Computed values

Calculations on ordered Mg₀.₂₅Cd₀.₇₅O [No. 215] with r²SCAN with spin–orbit coupling (remark: The undoped crystal's own electrons and holes change the coefficient by 10 μV/K or more up to 10¹⁸ per cm³ at 600 K and up to 10¹⁹ at 900 K, and the second set's often at heavier doping and lower temperature too. Those values, of which some even have their sign reversed, hang on the gap, and on giving electrons and holes the same relaxation time. r2SCAN usually makes a gap too narrow. HSE06 gives these bands a gap of 1.83 eV) yield a thermopower S (undoped, T = 600 K) of -546 μV K⁻¹ and a thermopower S (undoped, T = 900 K) of -350 μV K⁻¹.

With HSE06 with spin–orbit coupling, we obtain for Ca5Al2P6 [Pbam] a thermopower S (undoped, T = 600 K) of -140 μV K⁻¹ and a thermopower S (undoped, T = 900 K) of -65 μV K⁻¹.

With r²SCAN with spin–orbit coupling, we obtain for Cu₂HgSiTe₃S [No. 8] (remark: The undoped crystal's own electrons and holes change the coefficient by 10 μV/K or more up to 10¹⁸ per cm³ at 300 K, up to 10¹⁹ at 600 K and up to 10²⁰ at 900 K, and the second set's often at heavier doping and lower temperature too. Those values, of which some even have their sign reversed, hang on the gap, and on giving electrons and holes the same relaxation time. r2SCAN usually makes a gap too narrow. HSE06 gives these bands a gap of 0.70 eV) an undoped Seebeck coefficient along the best-conducting direction at 300 K of 96 μV K⁻¹, an undoped Seebeck coefficient along the best-conducting direction at 600 K of 9 μV K⁻¹, an undoped Seebeck coefficient along the best-conducting direction at 900 K of -37 μV K⁻¹, a S (undoped, second-best conducting axis, 300 K) of -243 μV K⁻¹, a S (undoped, second-best conducting axis, 600 K) of -159 μV K⁻¹ and a S (undoped, second-best conducting axis, 900 K) of -125 μV K⁻¹.

Calculations on chalcopyrite ZnSnN2 [I-42d] with r²SCAN with spin–orbit coupling (remark: The undoped crystal's own electrons and holes change the coefficient by 10 μV/K or more up to 10¹⁹ per cm³ at 600 K and up to 10²⁰ at 900 K, and the second set's often at heavier doping and lower temperature too. Those values, of which some even have their sign reversed, hang on the gap, and on giving electrons and holes the same relaxation time. r2SCAN usually makes a gap too narrow. HSE06 gives these bands a gap of 1.18 eV) yield an intrinsic S_aa(300 K) of -515 μV K⁻¹, an intrinsic S_aa(600 K) of -226 μV K⁻¹, an intrinsic S_aa(900 K) of -143 μV K⁻¹, an intrinsic Seebeck coefficient along the c axis at 300 K of -510 μV K⁻¹, an intrinsic Seebeck coefficient along the c axis at 600 K of -223 μV K⁻¹ and an intrinsic Seebeck coefficient along the c axis at 900 K of -140 μV K⁻¹.

Calculations on Ba2Ag2AsP [P-6m2] with HSE06 with spin–orbit coupling yield a thermopower S (undoped, T = 600 K) of 259 μV K⁻¹ and a thermopower S (undoped, T = 900 K) of 174 μV K⁻¹.

With r²SCAN with spin–orbit coupling, we obtain for Ba₃CrO₆ [No. 36] (remark: The undoped crystal's own electrons and holes change the coefficient by 10 μV/K or more up to 10¹⁸ per cm³ at 600 K and up to 10¹⁹ at 900 K, and the second set's often at heavier doping and lower temperature too. Those values hang on the gap, and on giving electrons and holes the same relaxation time. r2SCAN usually makes a gap too narrow. HSE06 gives these bands a gap of 1.86 eV) a thermopower S (undoped, T = 600 K) of 703 μV K⁻¹ and a thermopower S (undoped, T = 900 K) of 495 μV K⁻¹.

With r²SCAN with spin–orbit coupling, we obtain for CaCuScTe3 [P21/m] (remark: The undoped crystal's own electrons and holes change the coefficient by 10 μV/K or more up to 10¹⁹ per cm³ at 600 K and up to 10²⁰ at 900 K, and the second set's often at heavier doping and lower temperature too. Those values, of which some even have their sign reversed, hang on the gap, and on giving electrons and holes the same relaxation time. r2SCAN usually makes a gap too narrow. HSE06 gives these bands a gap of 0.70 eV) a thermopower S (undoped, T = 600 K) of -8 μV K⁻¹ and a thermopower S (undoped, T = 900 K) of -14 μV K⁻¹.

With r²SCAN with spin–orbit coupling, we obtain for YbMgGa₄ [No. 187] (remark: The undoped crystal's own electrons and holes change the coefficient by 10 μV/K or more up to 10²¹ per cm³ at 300 K, up to 10²¹ at 600 K and up to 10²¹ at 900 K, and the second set's often at heavier doping and lower temperature too. Those values, of which some even have their sign reversed, hang on the overlap, and on giving electrons and holes the same relaxation time. r2SCAN can close a real gap. HSE06 gives these bands no gap) a thermopower S (undoped, T = 300 K) of -32 μV K⁻¹, a thermopower S (undoped, T = 600 K) of -54 μV K⁻¹ and a thermopower S (undoped, T = 900 K) of -64 μV K⁻¹.

With HSE06 with spin–orbit coupling, we obtain for cadmium(II) selenide [No. 186] an intrinsic S_aa(900 K) of -612 μV K⁻¹ and an intrinsic Seebeck coefficient along the c axis at 900 K of -636 μV K⁻¹.

Calculations on Zr₃Ni₄Ge₄ [No. 71] with HSE06 with spin–orbit coupling yield an intrinsic Seebeck coefficient along the c axis at 300 K of -66 μV K⁻¹, an intrinsic Seebeck coefficient along the c axis at 600 K of -76 μV K⁻¹ and an intrinsic Seebeck coefficient along the c axis at 900 K of -69 μV K⁻¹.

With HSE06 with spin–orbit coupling, we obtain for As₈Te₉ [No. 166] a thermopower S (undoped, T = 300 K) of -68 μV K⁻¹, a thermopower S (undoped, T = 600 K) of -46 μV K⁻¹ and a thermopower S (undoped, T = 900 K) of -41 μV K⁻¹.

With HSE06 with spin–orbit coupling, we obtain for ZrTi₂Ni₄As₄ [No. 6] a Seebeck coefficient α without doping (third most conductive axis, T = 300 K) of -10 μV K⁻¹, a Seebeck coefficient α without doping (third most conductive axis, T = 600 K) of -19 μV K⁻¹ and a Seebeck coefficient α without doping (third most conductive axis, T = 900 K) of -26 μV K⁻¹.

With r²SCAN with spin–orbit coupling, we obtain for ordered Hg₀.₂Cd₀.₈O [No. 12] (remark: The undoped crystal's own electrons and holes change the coefficient by 10 μV/K or more up to 10²¹ per cm³ at 300 K, up to 10²¹ at 600 K and up to 10²¹ at 900 K, and the second set's often at heavier doping and lower temperature too. Those values hang on the overlap, and on giving electrons and holes the same relaxation time. r2SCAN can close a real gap) a Seebeck coefficient α without doping (third most conductive axis, T = 300 K) of 33 μV K⁻¹, a Seebeck coefficient α without doping (third most conductive axis, T = 600 K) of 24 μV K⁻¹ and a Seebeck coefficient α without doping (third most conductive axis, T = 900 K) of 11 μV K⁻¹.

With r²SCAN with spin–orbit coupling, we obtain for ordered SnTe₀.₂Se₀.₈ [No. 12] (remark: The undoped crystal's own electrons and holes change the coefficient by 10 μV/K or more up to 10¹⁸ per cm³ at 300 K, up to 10¹⁹ at 600 K and up to 10²⁰ at 900 K, and the second set's often at heavier doping and lower temperature too. Those values, of which some even have their sign reversed, hang on the gap, and on giving electrons and holes the same relaxation time. r2SCAN usually makes a gap too narrow. HSE06 gives these bands a gap of 0.14 eV) a Seebeck coefficient α without doping (third most conductive axis, T = 300 K) of -49 μV K⁻¹, a Seebeck coefficient α without doping (third most conductive axis, T = 600 K) of -17 μV K⁻¹ and a Seebeck coefficient α without doping (third most conductive axis, T = 900 K) of -8 μV K⁻¹.

With HSE06 with spin–orbit coupling, we obtain for Ag2BeSnS4 [I-42m] an intrinsic S_aa(900 K) of -567 μV K⁻¹ and an intrinsic Seebeck coefficient along the c axis at 900 K of -368 μV K⁻¹.

With r²SCAN with spin–orbit coupling, we obtain for SmCuSn [No. 186] (remark: The undoped crystal's own electrons and holes change the coefficient by 10 μV/K or more up to 10²⁰ per cm³ at 300 K, up to 10²⁰ at 600 K and up to 10²¹ at 900 K, and the second set's often at heavier doping and lower temperature too. Those values, of which some even have their sign reversed, hang on the overlap, and on giving electrons and holes the same relaxation time. r2SCAN can close a real gap. In the DFT code and without spin-orbit coupling, HSE06 gives these bands no gap) a thermopower S (undoped, T = 300 K) of -18 μV K⁻¹, a thermopower S (undoped, T = 600 K) of -28 μV K⁻¹ and a thermopower S (undoped, T = 900 K) of -33 μV K⁻¹.

Calculations on indium(II) sulfide [No. 139] with HSE06 with spin–orbit coupling yield an intrinsic S_aa(300 K) of 768 μV K⁻¹, an intrinsic S_aa(600 K) of 378 μV K⁻¹, an intrinsic S_aa(900 K) of 234 μV K⁻¹, an intrinsic Seebeck coefficient along the c axis at 300 K of -742 μV K⁻¹, an intrinsic Seebeck coefficient along the c axis at 600 K of -449 μV K⁻¹ and an intrinsic Seebeck coefficient along the c axis at 900 K of -345 μV K⁻¹.

With r²SCAN with spin–orbit coupling, we obtain for RbBiS₂ [No. 166] (remark: The undoped crystal's own electrons and holes change the coefficient by 10 μV/K or more up to 10¹⁸ per cm³ at 900 K, and the second set's often at heavier doping and lower temperature too. Those values hang on the gap, and on giving electrons and holes the same relaxation time. r2SCAN usually makes a gap too narrow. HSE06 gives these bands a gap of 1.49 eV) a thermopower S (undoped, T = 900 K) of -395 μV K⁻¹.

With HSE06 with spin–orbit coupling, we obtain for YSeS [Immm] a thermopower S (undoped, T = 600 K) of -776 μV K⁻¹ and a thermopower S (undoped, T = 900 K) of -549 μV K⁻¹.

Calculations on BaTeSe [No. 44] with HSE06 with spin–orbit coupling yield a thermopower S (undoped, T = 300 K) of 5 μV K⁻¹, a thermopower S (undoped, T = 600 K) of -8 μV K⁻¹ and a thermopower S (undoped, T = 900 K) of -13 μV K⁻¹.

With r²SCAN with spin–orbit coupling, we obtain for Ag₂ZnSiO₄ [No. 82] (remark: The undoped crystal's own electrons and holes change the coefficient by 10 μV/K or more up to 10¹⁸ per cm³ at 600 K and up to 10¹⁹ at 900 K, and the second set's often at heavier doping and lower temperature too. Those values, of which some even have their sign reversed, hang on the gap, and on giving electrons and holes the same relaxation time. r2SCAN usually makes a gap too narrow. HSE06 gives these bands a gap of 2.06 eV) a thermopower S (undoped, T = 600 K) of -583 μV K⁻¹ and a thermopower S (undoped, T = 900 K) of -399 μV K⁻¹.

Calculations on BaSnO₂ [No. 14] with r²SCAN with spin–orbit coupling yield a thermopower S (undoped, T = 900 K) of -183 μV K⁻¹.

Calculations on Ag₂CdSiTe₄ [No. 121] with r²SCAN with spin–orbit coupling (remark: The undoped crystal's own electrons and holes change the coefficient by 10 μV/K or more up to 10¹⁸ per cm³ at 600 K and up to 10¹⁹ at 900 K, and the second set's often at heavier doping and lower temperature too. Those values, of which some even have their sign reversed, hang on the gap, and on giving electrons and holes the same relaxation time. r2SCAN usually makes a gap too narrow. HSE06 gives these bands a gap of 0.90 eV) yield an intrinsic S_aa(300 K) of -551 μV K⁻¹, an intrinsic S_aa(600 K) of -312 μV K⁻¹, an intrinsic S_aa(900 K) of -220 μV K⁻¹, an intrinsic Seebeck coefficient along the c axis at 300 K of -586 μV K⁻¹, an intrinsic Seebeck coefficient along the c axis at 600 K of -283 μV K⁻¹ and an intrinsic Seebeck coefficient along the c axis at 900 K of -180 μV K⁻¹.

With r²SCAN with spin–orbit coupling, we obtain for niobium diarsenide [No. 12] (remark: The undoped crystal's own electrons and holes change the coefficient by 10 μV/K or more up to 10²⁰ per cm³ at 300 K, up to 10²¹ at 600 K and up to 10²¹ at 900 K, and the second set's often at heavier doping and lower temperature too. Those values, of which some even have their sign reversed, hang on the overlap, and on giving electrons and holes the same relaxation time. r2SCAN can close a real gap. HSE06 gives these bands no gap) an undoped Seebeck coefficient along the best-conducting direction at 300 K of -18 μV K⁻¹, an undoped Seebeck coefficient along the best-conducting direction at 600 K of -38 μV K⁻¹, an undoped Seebeck coefficient along the best-conducting direction at 900 K of -50 μV K⁻¹, a S (undoped, second-best conducting axis, 300 K) of 9 μV K⁻¹, a S (undoped, second-best conducting axis, 600 K) of -2 μV K⁻¹ and a S (undoped, second-best conducting axis, 900 K) of -10 μV K⁻¹.